{"compound": "Bi2F8Fe", "space_group": "No. 12", "method": "PBEsol+SOC", "remark": "other calculations of this phase find no net moment", "magnetic moment per formula unit [μB]": 4.00}
{"compound": "CoCrInS4", "space_group": "No. 74", "method": "r²SCAN", "total magnetic moment [μB per formula unit]": 0.00}